Computed values

## Ca5Au6Si4 (space group Cm)
DFT-r2SCAN results
volume per atom: 21 A^3/atom

## Fr2NaMoF6 (space group Fm-3m)
r2SCAN+U results
minimum Mo–F interatomic distance: 2.08 Å
minimum Na–F interatomic distance: 2.41 Å
minimum Fr–F interatomic distance: 3.18 Å

## Mg3PdAu4 (space group P4/mmm)
DFT-r2SCAN results
C_abs/V of a small sphere in water (400–700 nm): 20 μm²/μm³
C_abs/V of a small sphere in water (700–1350 nm): 2.6 μm²/μm³

## Co2AlSi (space group Fm-3m, No. 225), +0.8% biaxial strain in the (110) plane
DFT-HSE06 results
volume per atom: 11 A^3/atom

## MoSe2 on PtO2
r2SCAN+rVV10 results
areal binding energy: 18.0 meV Å⁻²
interface spacing: 3.05 Å
interfacial dipole: -0.201 eV

## Ti6Sn2S (space group P-62m, No. 189)
DFT-r2SCAN results
Ti 3d electron count per atom (filled states): 3.0
occupied Ti 3d band centre relative to E_F: -1.42 eV
Sn 5s electron count per atom (filled states): 1.4
occupied Sn 5s band centre relative to E_F: -8.14 eV
Sn 5p electron count per atom (filled states): 3.2
occupied Sn 5p band centre relative to E_F: -3.00 eV

## Ga2Te2Se (space group Cc, No. 9), n-type conduction
r2SCAN with spin–orbit coupling results
peak τ-scaled power factor σS²/τ at room temperature under the constraint abs(S) ≥ 100 μV K⁻¹: 21 ×10¹⁰ W/(m K² s)

## Sr2InTaO6 (space group C2/m), In on Sr's site, in the growth that favours it most
r2SCAN with HSE06 band edges results
defect formation enthalpy with the Fermi energy at midgap: 0.98 eV

## RbAcPdO3 (space group C2/m, No. 12)
DFT-r2SCAN results
C44: 25.0 GPa
C55: 25.4 GPa
C66: 45.5 GPa
C15: 8.1 GPa
C25: -0.3 GPa
C35: -2.5 GPa

## amorphous HfAl2O5, Ni on Al's site
DFT-HSE06 results
remark: this method missed its lab check; a learned potential made the glass; only 2 of 6 sites gave a value
trap level σ over sites (vertical transition 0 → +1, energies from E_v): 0.21 eV

## Ca2RhGe (space group Amm2, No. 38)
DFT-r2SCAN results
calcium 3d density of states at the Fermi energy per eV per calcium atom: 0.29
rhodium 4d density of states at the Fermi energy per eV per rhodium atom: 0.53
germanium 4s density of states at the Fermi energy per eV per germanium atom: 0.015
germanium 4p density of states at the Fermi energy per eV per germanium atom: 0.64

## AcCoIrO6 (space group P312, No. 149)
r2SCAN+U results
energy above the ground-state hull: 1 meV/atom
density: 7.93 g/cm3
DFT+SOC formation energy: -1.822 eV per atom

## Cd2ZnS3 (space group Imm2), Er on Cd's site, in the growth that favours it most
r2SCAN with HSE06 band edges results
defect formation enthalpy with the Fermi energy at midgap: 0.50 eV

## Cs6SI2Br2 (space group C2/m)
r2SCAN+rVV10 results
mean atoms-in-molecules (AIM) basin volume for Cs: 41.7 Å3
mean atoms-in-molecules (AIM) basin volume for S: 46.1 Å3
mean atoms-in-molecules (AIM) basin volume for I: 63.6 Å3
mean atoms-in-molecules (AIM) basin volume for Br: 48.3 Å3

## Mg2In8Sn (space group P4/mmm, No. 123)
DFT-r2SCAN results
formation enthalpy: 0.0 eV per atom

## CaLa2Se4 (space group P2/m)
DFT-HSE06 results
theoretical E_g (direct): 2.02 eV
theoretical E_g (with SOC): 1.94 eV

## D03 PrMg3
DFT-r2SCAN results
interband part of Im ε(ω) at a photon energy of 0.5 eV: 1.8
interband part of Im ε(ω) at a photon energy of 0.75 eV: 12
interband part of Im ε(ω) at a photon energy of 1 eV: 24
interband part of Im ε(ω) at a photon energy of 1.25 eV: 31
interband part of Im ε(ω) at a photon energy of 1.5 eV: 25
interband part of Im ε(ω) at a photon energy of 2 eV: 18

## Mg3Nb6O11 (space group P-3m1, No. 164)
r2SCANh results
theoretical widest gap in the density of states around E_F: 1.154 eV
theoretical HOMO-LUMO energy gap ΔE_HL: 1.154 eV

## Hf2ON2 (space group P1, No. 1)
r2SCAN shifted to the HSE06 gap results
E_onset (direct absorption, α = 1/μm): 3.60 eV
theoretical absorption edge offset above E_g: 0.57 eV
E_onset (direct absorption, α = 10/μm): 4.16 eV
direct contribution to the absorption coefficient at 589 nm: 0.00 per μm
ideal solar cell efficiency for a 0.5 μm thick absorber with direct absorption only: 1.3 %

## Ho6OsO12 (space group R-3, No. 148)
DFT-r2SCAN results
remark: 4f levels left out
energy above the ground-state hull: 0.0 meV/atom
density: 9.08 g/cm3
non-4f contribution to the total magnetic moment: 0.00 μB per formula unit
DFT+SOC formation energy: -3.380 eV per atom

## Li5CuS3 (space group C2/c, No. 15)
DFT-HSE06 results
theoretical energy band gap: 3.5 eV

## K2PbP2O7 (space group P-1, No. 2)
r2SCAN shifted to the HSE06 gap results
E_onset (direct absorption, α = 1/μm): 5.75 eV
theoretical absorption edge offset above E_g: 0.02 eV
E_onset (direct absorption, α = 10/μm): 5.98 eV
direct contribution to the absorption coefficient at 589 nm: 0.00 per μm
ideal solar cell efficiency for a 0.5 μm thick absorber with direct absorption only: 0.0 %

## Zr2CuN (space group Cmcm)
DFT-r2SCAN results
N quadrupolar coupling constant C_Q (absolute value): 0.477 MHz
maximum nitrogen nuclear quadrupole resonance (NQR) frequency: 0.418 MHz

## Zr4GeSi (space group P4/mcc), neutral Ge-on-Si antisite, 24-atom cell
DFT-PBEsol results
average DOS within approximately ±0.4 eV of the Fermi level: 0.587 states/eV per atom